{"compound": "tetragonal URh₂O₆", "space_group": "P4₂/mnm, no. 136", "system": "electrons as charge carriers", "method": "HSE06+SOC", "remark": "The electrons are so heavy that they may hop rather than move in bands, which the calculation assumes", "Seebeck coefficient (1e+18 cm⁻³ doping, 300 K) [μV K⁻¹]": -774, "Seebeck coefficient (1e+19 cm⁻³ doping, 300 K) [μV K⁻¹]": -576, "Seebeck coefficient (1e+20 cm⁻³ doping, 300 K) [μV K⁻¹]": -377, "Seebeck coefficient (1e+21 cm⁻³ doping, 300 K) [μV K⁻¹]": -176}
{"compound": "CaMgS2", "space_group": "P4/mmm", "method": "PBEsol+SOC", "lowest ω_opt(Γ) (< 0 if imaginary) [cm-1]": 113.1}
{"compound": "Na6CdCl8", "space_group": "Fm-3m", "method": "DFT-r2SCAN", "mean Bader charge on sodium atoms [e]": 0.88, "mean Bader charge on cadmium atoms [e]": 1.21, "mean Bader charge on chlorine atoms [e]": -0.81}
{"compound": "monoclinic Zn₂HgCdTe₄", "space_group": "Cm, no. 8", "method": "GLLB-SC", "orientationally averaged effective hole mass (harmonic average) [m₀]": 0.142}
{"compound": "film of hexagonal Sm(0001) on tetragonal CdAs₂(100)", "method": "r2SCAN+rVV10", "minimum distance across the interface d_min [Å]": 2.76, "interface dipole [eV]": -0.62}
{"compound": "hexagonal In₃Pt₂NiLa₃", "space_group": "P6̄2m, no. 189", "method": "PBEsol+SOC", "highest phonon energy ħω_max [meV]": 24}
{"compound": "tetragonal IrCr₈", "space_group": "I4/mmm, no. 139", "method": "AM05", "remark": "doubtful: it includes the strain energy of another functional's geometry", "E_form [eV/atom]": 0.03}
{"compound": "trigonal PtSnNbS₆", "space_group": "P3m1, no. 156", "method": "rVV10", "electronic density of states near the Fermi level (within about 0.2 eV) [states/eV per atom]": 0.290, "polycrystalline shear modulus in the Voigt-Reuss-Hill approximation [GPa]": 26.77, "E_VRH [GPa]": 67.07, "elastic tensor component C11 [GPa]": 146.9, "elastic tensor component C12 [GPa]": 40.67, "elastic tensor component C13 [GPa]": 19.79}
{"compound": "monoclinic Zn₂Cd₃TeSe₄", "space_group": "Cm, no. 8", "method": "DFT-HSE06", "mean interatomic distance between selenium and its 4 nearest neighbouring atoms [Å]": 2.581, "mean interatomic distance between tellurium and its 4 nearest neighbouring atoms [Å]": 2.794}
{"compound": "Y12Ni5Al", "space_group": "Immm", "method": "DFT-r2SCAN", "modulus of rigidity [GPa]": 26.2, "Young's modulus E [GPa]": 68.4, "Poisson's ratio": 0.30, "density [g/cc]": 5.20, "bulk modulus −V(∂P/∂V) [GPa]": 58.1, "A_U": 0.19}
{"compound": "orthorhombic Zn₂Mg₄Ca", "space_group": "Cmmm, no. 65", "method": "DFT-r2SCAN", "ε_2 at 0.5 eV excluding the intraband (Drude) term": 77, "ε_2 at 0.75 eV excluding the intraband (Drude) term": 47, "ε_2 at 1 eV excluding the intraband (Drude) term": 30, "ε_2 at 1.25 eV excluding the intraband (Drude) term": 22, "ε_2 at 1.5 eV excluding the intraband (Drude) term": 15, "ε_2 at 2 eV excluding the intraband (Drude) term": 12}
{"compound": "monoclinic Th₂LiNa₃S₆", "space_group": "C2/m, no. 12", "method": "DFT-r2SCAN", "energy above the convex hull [meV atom⁻¹]": 14, "E_coh [eV/atom]": 4.77, "density [g/cc]": 4.26, "heat of formation with spin-orbit effects included [eV/atom]": -1.904}
{"compound": "monoclinic InMnKBr₄", "space_group": "P2₁/m, no. 11", "method": "r2SCAN+U+rVV10", "magnetic moment per atom [μB/atom]": 0.00}
{"compound": "monoclinic Ba₃Bi₂P₄O₁₆", "space_group": "C2/c, no. 15", "method": "DFT-r2SCAN", "u_rms(P) along a at 298 K [Å]": 0.097, "rms displacement u_rms of P along [010] at T = 298 K [Å]": 0.081, "root mean square atomic displacement (P, ∥ c, 298 K) [Å]": 0.086, "u_rms(O) along a at 298 K [Å]": 0.127, "rms displacement u_rms of O along [010] at T = 298 K [Å]": 0.111, "root mean square atomic displacement (O, ∥ c, 298 K) [Å]": 0.121}
{"compound": "orthorhombic ZnSc₂N", "space_group": "Cmcm, no. 63", "method": "r2SCAN, for the best-conducting or the mean polarisation", "remark": "above a zero of ε1 at 2.40 eV that is too damped to count", "energy ħω_pl of the lowest plasma resonance (highest-conductivity or mean polarisation) [eV]": 13.25}
{"compound": "orthorhombic MoTa₂O₈", "space_group": "Cmm2, no. 35", "method": "DFT-r2SCAN", "remark": "doubtful", "effective mass of electrons [m₀]": 2.77}
{"compound": "tetragonal PdSb₂O₄", "space_group": "P4/ncc, no. 130", "method": "DFT-r2SCAN", "Pd 4d electron count per atom (filled states)": 8.6, "normalized first moment of the occupied Pd 4d projected density of states about E_F [eV]": -3.36, "Sb 5s electron count per atom (filled states)": 1.5, "normalized first moment of the occupied Sb 5s projected density of states about E_F [eV]": -8.17, "Sb 5p electron count per atom (filled states)": 1.6, "normalized first moment of the occupied Sb 5p projected density of states about E_F [eV]": -5.33}
{"compound": "beta-oxalic acid (C₂H₂O₄)", "system": "external pressure of 2 GPa", "method": "r2SCAN+D3(BJ)", "first-shell O bond distance (max.) [Å]": 1.222, "ΔV/V [%]": -7.809}
{"compound": "orthorhombic Na₃Br₂Cl", "space_group": "Immm, no. 71", "method": "r2SCAN+rVV10", "E_form [eV/atom]": -1.91}
{"compound": "rhombohedral Ba₃Te₂", "space_group": "R3̄m, no. 166", "method": "r2SCAN+rVV10", "elastic constant C11 [GPa]": 34.6, "elastic constant C12 [GPa]": 10.9, "elastic constant C13 [GPa]": 14.3, "elastic constant C33 [GPa]": 38.8, "elastic constant C44 [GPa]": 8.4, "elastic constant C14 [GPa]": -3.4}
{"compound": "rhombohedral AlScMgO₄", "space_group": "R3m, no. 160", "method": "DFT-r2SCAN", "elastic constant C11 [GPa]": 291, "elastic constant C12 [GPa]": 135, "elastic constant C13 [GPa]": 122, "elastic constant C33 [GPa]": 283, "elastic constant C44 [GPa]": 83.2, "elastic constant C14 [GPa]": -8.8}
{"compound": "cubic SrGeF₆", "space_group": "Fm3̄m, no. 225", "system": "hole carriers", "method": "r2SCAN+SOC", "remark": "The holes are so heavy that they may hop rather than move in bands, which the calculation assumes", "peak thermoelectric power factor per relaxation time at 300 K [×10¹⁰ W/(m K² s)]": 19, "peak thermoelectric power factor per relaxation time at 600 K [×10¹⁰ W/(m K² s)]": 19, "peak thermoelectric power factor per relaxation time at 900 K [×10¹⁰ W/(m K² s)]": 17}
{"compound": "1T-ZrS2", "space_group": "P-3m1", "method": "HSE06+SOC", "a-axis Seebeck coefficient α_a (undoped, T = 900 K) [μV K⁻¹]": -582, "Seebeck tensor component S_cc at 900 K without doping [μV K⁻¹]": 880}
{"compound": "CrAm2O4", "space_group": "I4/mmm", "method": "r2SCAN+U", "mean Bader atomic volume of chromium [Å3]": 7.1, "mean Bader atomic volume of americium [Å3]": 18.3, "mean Bader atomic volume of oxygen [Å3]": 11.7}
{"compound": "ZrRhSi3", "space_group": "Cmmm", "method": "DFT-r2SCAN", "ρλ along the worst axis [×10⁻¹⁶ Ω m²]": 44.4}
{"compound": "amorphous P10As5Te50S35", "method": "r2SCAN with HSE06's shift", "remark": "a learned potential made the glass", "n at 1550 nm": 3.830}
{"compound": "tetragonal ZnIr₃Ca₂Si₄", "space_group": "P4̄m2, no. 115", "method": "DFT-r2SCAN", "absolute value of eQV_zz/h at the zinc nucleus [MHz]": 5.84, "highest-frequency Zn NQR line [MHz]": 1.75}
{"compound": "rhombohedral VMn₃Ag₃Te₈", "space_group": "R3̄m, no. 166", "method": "PBEsol+SOC", "computed E_g [eV]": 0.00}
{"compound": "cubic NbZrSrBaO₆", "space_group": "F4̄3m, no. 216", "method": "DFT-r2SCAN", "electric field gradient V_zz at Ba [×10²¹ V/m²]": 0.00, "electric field gradient V_zz at Sr [×10²¹ V/m²]": 0.00, "electric field gradient V_zz at Zr [×10²¹ V/m²]": 0.00, "electric field gradient V_zz at Nb [×10²¹ V/m²]": 0.00, "electric field gradient V_zz at O [×10²¹ V/m²]": 1.04, "quadrupole asymmetry parameter for oxygen": 0.51}
{"compound": "monoclinic VRbI₆", "space_group": "C2/m, no. 12", "method": "WC", "computed E_g [eV]": 0.00}
{"compound": "Sr2Co(SeO3)3", "space_group": "P-1", "method": "DFT-HSE06", "ε_∞": 3.13, "refractive index (RI)": 1.77, "birefringence": 0.032, "reflectivity below the band gap": 0.077, "high-frequency polarizability α_∞ [Å³ per formula unit]": 22.5}
{"compound": "rhombohedral GaTlF₆", "space_group": "R3̄, no. 148", "method": "DFT-r2SCAN", "high-frequency dielectric constant ε_∞ (r2SCAN)": 2.55}